Q: What does r2SCAN give for orthorhombic Cu2PtSi in Imm2, no. 44?
A: The real relative permittivity (n² − k²) at 633 nm is -6.7 and the imaginary permittivity ε″ at 633 nm is 21.

Task: estimate the mBEEF result for cubic Cu7W in Fm-3m, no. 225.
Answer: volume 12.1 Å³ per atom

Q: What does r2SCAN give for the Mössbauer signal from 119Sn nuclei in tetragonal GaSnSrZn2 in I4mm, no. 107?
A: The Sn IS vs. CaSnO3 or SnO2 is 1.87 mm/s, the Sn quadrupole splitting is -0.18 mm/s, the V_zz(Sn) is 2.12 ×10²¹ V/m² and the quadrupole asymmetry parameter for tin is 0.00.

Q: What does r2SCAN with HSE06 band edges give for interstitial Mg in SrMgGe in Pnma (in the growth that favours it most) (remark: further charges may be stable)?
A: The formation energy for E_F in the middle of the band gap is 2.61 eV.

Task: estimate the r2SCAN result for NiPd3Au2 in Cmmm.
Answer: per-atom electron population of the occupied Ni(3d) states 8.7, centroid of the occupied Ni 3d PDOS (E_F = 0) -2.03 eV, per-atom electron population of the occupied Pd(4d) states 9.4, centroid of the occupied Pd 4d PDOS (E_F = 0) -2.46 eV, per-atom electron population of the occupied Au(5d) states 9.7 and centroid of the occupied Au 5d PDOS (E_F = 0) -4.20 eV

Task: estimate the PBEsol result for tetragonal Co3Ni2Pd (110) in P4/mmm, no. 123 (5.3 Å film).
Answer: surface energy 2.51 J m⁻²

Task: estimate the r2SCAN shifted to the HSE06 gap result for stillwellite-type strontium borophosphate.
Answer: direct optical absorption onset E_onset at 1 μm⁻¹ 8.77 eV, computed energy difference ΔE (absorption onset minus band gap) 1.34 eV, direct optical absorption onset E_onset at 10 μm⁻¹ 9.39 eV, coefficient of direct absorption for 589 nm light 0.00 per μm and ideal solar cell efficiency η (thickness L = 0.5 μm, direct absorption) 0.0 %

Q: What does r2SCAN+rVV10 give for monoclinic niobium triselenide in P2_1/m, no. 11?
A: The ε″ (interband, 0.5 eV) is 12, the ε″ (interband, 0.75 eV) is 8.8, the ε″ (interband, 1 eV) is 8.1, the ε″ (interband, 1.25 eV) is 7.4, the ε″ (interband, 1.5 eV) is 6.4 and the ε″ (interband, 2 eV) is 5.4.

Q: What does r2SCAN give for orthorhombic Cu4LaY in Immm, no. 71?
A: The per-atom electron population of the occupied La(5d) states is 2.5, the centroid of the occupied La 5d PDOS (E_F = 0) is -2.41 eV, the per-atom electron population of the occupied La(4f) states is 0.2, the centroid of the occupied La 4f PDOS (E_F = 0) is -1.95 eV, the per-atom electron population of the occupied Y(4d) states is 2.1 and the centroid of the occupied Y 4d PDOS (E_F = 0) is -2.23 eV.

Task: estimate the r2SCAN result for tetragonal Ni12Y in I4/mmm, no. 139.
Answer: avg. Bader charge (Y) 1.77 e and avg. Bader charge (Ni) -0.15 e

Q: What does r2SCAN with HSE06 band edges give for antisite Mg on the Ge sublattice in orthorhombic GeMg2S4 in Pnma, no. 62 (in the growth that favours it most) (remark: further charges may be stable)?
A: The formation energy for E_F in the middle of the band gap is 1.71 eV.

Task: estimate the r2SCAN+U result for monoclinic Fe2O9Sr3W in C2/m, no. 12.
Answer: V_zz(W) -3.58 ×10²¹ V/m² and quadrupole asymmetry parameter for tungsten 0.93

Q: What does r2SCAN+SOC give for conduction-band electrons in monoclinic B4Ba2O11Sc2 in C2/c, no. 15?
A: The Seebeck coefficient at 900 K and a carrier concentration of 1e+18 cm⁻³ is -711 uV/K, the Seebeck coefficient at 900 K and a carrier concentration of 1e+19 cm⁻³ is -513 uV/K, the Seebeck coefficient at 900 K and a carrier concentration of 1e+20 cm⁻³ is -313 uV/K and the Seebeck coefficient at 900 K and a carrier concentration of 1e+21 cm⁻³ is -105 uV/K.

Q: What does PBEsol give for rhombohedral Al2LaO6Y in R-3, no. 148?
A: The electron effective mass is 0.53 m_0.

Task: estimate the HSE06+D3(BJ) result for trigonal AsGa3N5Sb3 in P3m1, no. 156 (+1% biaxial strain in the (0001) plane).
Answer: computed VBM–CBM gap 0.00 eV

Task: estimate the MACE-MPA-0 (machine-learned potential) result for a Ni-on-Ge substitution in cubic Co2GeMn in Fm-3m, no. 225 (1 in 8).
Answer: energy of substitution 1.52 eV

Q: What does r2SCAN give for tetragonal Al2Co3Cu in P4/mmm, no. 123 (on the lattice of TiCo3Al2)?
A: The magnetic moment per atom is 0.40 μB per atom.

Q: What does HSE06 give for rhombohedral AgF3Zn in R-3c, no. 167?
A: The computed smallest direct band-gap energy E_g,dir is 3.96 eV, the computed electronic band gap E_g with SOC included is 3.60 eV and the computed lowest direct energy gap with spin–orbit effects is 3.78 eV.

Q: What does r2SCAN give for Sr2Au3InAl4 in P-4m2?
A: The V_zz(Sr) is 2.91 ×10²¹ V/m², the quadrupole asymmetry parameter for strontium is 0.30, the absolute value of eQV_zz/h at the strontium nucleus is 21.5 MHz, the position of the highest-frequency peak in the strontium NQR spectrum is 3.56 MHz, the V_zz(In) is -12.0 ×10²¹ V/m² and the quadrupole asymmetry parameter for indium is 0.00.

Q: What does r2SCAN give for tetragonal Ir2PtSc3 in P4/mmm, no. 123?
A: The Sc-3d N(E_F) per eV per Sc atom is 0.24, the Ir-5d N(E_F) per eV per Ir atom is 0.24 and the Pt-5d N(E_F) per eV per Pt atom is 0.25.

Task: estimate the r2SCAN result for the neutral Si vacancy in tetragonal FNa5O16Si4Tb4 in I-4, no. 82 (Si-rich).
Answer: change in total magnetization ΔM (4f moments not counted) 0.0 μB

Q: What does r2SCAN give for tetragonal LaSn2Zn2 in I4/mmm, no. 139?
A: The formation energy is -0.44 eV/atom.

Q: What does PBEsol give for monoclinic Mn4TaTi3 in C2/m, no. 12?
A: The polycrystalline longitudinal elastic wave velocity v_l is 6.206 km/s, the polycrystalline shear wave velocity is 3.228 km/s and the θ_D^el is 457.1 K.

Q: What does r2SCAN give for tetragonal Hf2Ir2Y in I4/mmm, no. 139?
A: The avg. Bader charge (Y) is 1.76 e, the avg. Bader charge (Hf) is 1.45 e and the avg. Bader charge (Ir) is -2.33 e.